{"compound": "Cs2K2Au", "space_group": "P4/mmm", "method": "r²SCAN", "remark": "the magnetic order is undecided", "net moment [μB per formula unit]": 0.24}
{"compound": "Ba4Pu3O10", "space_group": "C2/m", "method": "r2SCAN+U", "net magnetic moment per formula unit [μB]": 0.00}
{"compound": "chalcopyrite CuAlSe2", "space_group": "I-42d", "method": "r2SCAN+rVV10", "total spin moment per formula unit [μB]": 0.00}
{"compound": "CaYZn₁₀", "space_group": "Pmmm", "method": "r²SCAN", "magnetic moment per formula unit [μB]": 0.00}
{"compound": "BaCu4As2", "space_group": "R-3m", "method": "r²SCAN", "total magnetic moment [μB per formula unit]": 0.00}
{"compound": "La₄Co₃O₁₀", "space_group": "I4/mmm", "method": "GGA-PBE", "total magnetic moment [μB per formula unit]": 0.00}
{"compound": "FeRuCl₆", "space_group": "P312", "method": "r2SCAN+U+rVV10", "magnetic moment [μB/formula unit]": 0.00}
{"compound": "CoPt₂Ni", "space_group": "P4/mmm", "method": "PBEsol+SOC", "magnetic moment [μB per formula unit]": 3.02}
{"compound": "manganese(II) chromate (MnCrO₄)", "space_group": "P2/c", "method": "r2SCANh", "total spin moment [μB/formula unit]": 0.00}
{"compound": "Y₆IrCl₁₀", "space_group": "P-1", "method": "r2SCAN+rVV10", "net moment per formula unit [μB]": 1.00}
{"compound": "NbNiGa", "space_group": "P6₃/mmc", "method": "r²SCAN", "total magnetic moment [μB per formula unit]": 0.00}
{"compound": "MnIn₂OsO₈", "space_group": "Cmmm", "method": "r2SCAN+U", "magnetic moment [μB/formula unit]": 0.00}
{"compound": "samarium orthochromite (SmCrO₃)", "space_group": "Pnma", "method": "r²SCAN", "remark": "4f moments left out", "magnetic moment [μB/formula unit]": 0.00}
{"compound": "MnFe₃Ga₄", "space_group": "P4/mmm", "method": "vdW-DF-cx+SOC", "remark": "another spin order may be lower", "magnetic moment [μB per formula unit]": 3.55}
{"compound": "ScCd₁₅", "space_group": "P4/mmm", "method": "r²SCAN", "net moment [μB per formula unit]": 0.00}
{"compound": "NiY₂O₄", "space_group": "I4/mmm", "method": "GGA-PBEsol", "remark": "other calculations of this phase find no net moment", "total magnetic moment [μB per formula unit]": 0.54}